{"formula": "Heusler MnRu₂Sn", "xc": "HSE06", "remark": "not the ground state; doubtful: it includes the strain energy of another functional's geometry", "formation energy per atom [eV/atom]": -0.25}
{"formula": "trigonal Rb₃KTc₂O₈", "sg": "No. 164", "xc": "r2SCAN", "Tc local moment [μ_B]": 0.41}
{"formula": "cubic CuSc₂Se₄", "sg": "No. 227", "xc": "HSE06", "calculated E_gap [eV]": 0.00}
{"formula": "monoclinic C₁₅H₁₀MnO₇", "sg": "No. 15", "xc": "r2SCAN+rVV10", "largest spin magnetic moment in an atom-centered sphere [μ_B]": 4.19, "avg. spin splitting (VBM − 1 eV to VBM) [eV]": 0.010, "average spin splitting in the lowest 1 eV of unoccupied states [eV]": 0.011, "stabilization energy of the best altermagnetic state over the best competing magnetic state [meV per magnetic atom]": 0.0}
{"formula": "rhombohedral Sr₃SmRhO₆", "sg": "No. 167", "case": "O vacancy migration, ion charge: -2, path: the easiest", "xc": "r2SCAN on a learned potential's paths", "migration energy ΔEm [eV]": 0.91}
{"formula": "orthorhombic RbNiCoF₆", "sg": "No. 74", "xc": "r2SCAN+U", "stabilization energy of the best altermagnetic state over the best non-altermagnetic state [meV per magnetic atom]": -10.2}
{"formula": "PdSb2S4", "sg": "P21/c", "xc": "HSE06 + SOC", "intrinsic thermopower at 900 K [uV/K]": 148}
{"formula": "elpasolite Cs2NaScF6", "sg": "Fm-3m", "case": "interstitial F", "xc": "r2SCAN with HSE06 band edges", "emission FWHM at 300 K for electron capture in charge state 0 [eV]": 0.87}